{"compound": "C2 Hf1 Ta1", "space_group": "P-3m1", "method": "DFT (PBEsol)", "formation energy [eV atom⁻¹]": -0.40}
{"compound": "In1 Sb1 Te3", "space_group": "R3m", "method": "r2SCAN+rVV10", "formation energy [eV atom⁻¹]": -0.26}